First-principles data

a learned potential, harmonic, at constant volume, on a structure that the potential relaxed and DFT didn't run on lanthanum yttrium iridium iodide (LaYIrI) in P3̄m1, no. 164 finished: lattice specific heat C_v at 298 K (harmonic phonons, ML potential) = 97.6 J/(mol K)